Calculated properties

Rb₃BaPu₂O₉ (Cm) by r2SCAN → energy above hull (E_hull) 52 meV/atom, cohesive energy 4.91 eV/atom, ρ_calc 6.39 g/cc, energy of formation including the spin-orbit interaction -2.560 eV/atom
Li₄NpO₅ (I4/m) by r2SCAN+U → energy above hull (E_hull) 0.0 meV/atom, ρ_calc 5.85 g/cc
BaGeTeO₆ (P6̄c2) by r2SCAN → energy above hull (E_hull) 0.0 meV/atom, cohesive energy 4.77 eV/atom, ρ_calc 5.46 g/cc, energy of formation including the spin-orbit interaction -1.955 eV/atom
Ba₂YbCmO₆ (Fm3̄m) by r2SCAN → energy above hull (E_hull) 2 meV/atom, cohesive energy 5.69 eV/atom, ρ_calc 8.18 g/cc, net magnetic moment 4 μB per formula unit, energy of formation including the spin-orbit interaction -3.049 eV/atom
Sr3Sn2MoO9 (C2/m) by r2SCAN+U → energy above hull (E_hull) 42 meV/atom, ρ_calc 6.17 g/cc, energy of formation including the spin-orbit interaction -2.548 eV/atom
C₁₂H₆Li₂O₄ (P2₁/c) by r2SCAN+rVV10 → energy above hull (E_hull) 140 meV/atom, cohesive energy 5.61 eV/atom, ρ_calc 1.69 g/cc
cubic antiperovskite Mg₃SbN by r2SCAN → energy above hull (E_hull) 0.0 meV/atom, cohesive energy 3.25 eV/atom, ρ_calc 4.23 g/cc, energy of formation including the spin-orbit interaction -0.756 eV/atom
K₂Bi(CO₃)(PO₄) (P2₁/m) by r2SCAN → energy above hull (E_hull) 10 meV/atom, cohesive energy 4.91 eV/atom, ρ_calc 3.57 g/cc, energy of formation including the spin-orbit interaction -1.967 eV/atom
LiCaCu2Cl6 (P-1) by r2SCAN+U → energy above hull (E_hull) 47 meV/atom, ρ_calc 2.81 g/cc
CaNpCl₆ (R3̄) by r2SCAN+rVV10 → energy above hull (E_hull) 0.0 meV/atom, cohesive energy 4.29 eV/atom, ρ_calc 3.62 g/cc, energy of formation including the spin-orbit interaction -2.417 eV/atom
KTeO₂Br (P2₁/m) by r2SCAN → energy above hull (E_hull) 82 meV/atom, cohesive energy 3.37 eV/atom, ρ_calc 3.98 g/cc, energy of formation including the spin-orbit interaction -1.335 eV/atom
Ba₇Nb₃O₁₅ (P1) by r2SCAN → energy above hull (E_hull) 24 meV/atom, cohesive energy 6.09 eV/atom, ρ_calc 5.89 g/cc
BaCaAg₂P₂ (P3̄m1) by r2SCAN → energy above hull (E_hull) 11 meV/atom, cohesive energy 3.64 eV/atom, ρ_calc 5.40 g/cc
BP₄S₃Br₃ (P2₁/m) by r2SCAN+rVV10 → energy above hull (E_hull) 9 meV/atom, cohesive energy 3.43 eV/atom, ρ_calc 2.82 g/cc
C26H26F6N8O6Si (P-1) by r2SCAN+rVV10 → energy above hull (E_hull) 267 meV/atom, cohesive energy 4.95 eV/atom, ρ_calc 1.69 g/cc
Cs₂CaCl₃F (Immm) by r2SCAN+rVV10 → energy above hull (E_hull) 42 meV/atom, cohesive energy 4.07 eV/atom, ρ_calc 3.35 g/cc